Computed values

At the HSE06 level, RbLiCuF6 in Imma shows a size of the largest magnetic moment inside any copper atomic sphere of 0.80 μ_B.